monolayer GeS on Co(10-10) | r2SCAN+rVV10 with HSE06 band edges (remark: the sheet didn't stay whole; this method failed a lab check: a barrier's change between two contacts, against spectra) | E_c − E_F at the interface 0.795 eV | E_F − E_v at the interface 1.605 eV
film of Ir(111) on ZrO2-ended BaZrO₃(001) | r2SCAN+rVV10 with HSE06 band edges | E_c − E_F at the interface 2.29 eV